Crystal; Space group; Theory; Remark; Magnetic moment [μB/formula unit]
CsCr5Se8; C2/m; HSE06; -; 15.00
Ti4InC3; P6_3/mmc; r2SCAN; -; 0.00
Rb4K4Hg3CdTe4; P4mm; r2SCAN+rVV10; -; 0.00
YMgSn; P6_3/mmc; r2SCAN; -; 0.00
HfCuPS; P3m1; r2SCAN; -; 0.00
MnGa2PbO6; P-6m2; PBEsol; another spin order may be lower; 3.88
Mn7Ni3; C2/m; HSE06; not the ground state; 21.20
KGaSiO4; P31c; r2SCAN; -; 0.00
MnSe2O6; P2_1/c; PBE+U; -; 3.00
Pb2HfO4; I4/mmm; r2SCAN; -; 0.00
NiCd3O4; Pmmm; HSE12s; -; 0.00
coloradoite (mercuric telluride); -; PBEsol; -; 0.00
molybdenum sesquioxide; R-3c; r2SCAN+U+rVV10; -; 0.00
Zr3TiCu2; P4mm; r2SCAN; -; 0.00
La4GdO7; R-3m; r2SCAN; the magnetic order is undecided; 7.99
α-Mg2V2O7; P21/c; r2SCAN; -; 0.00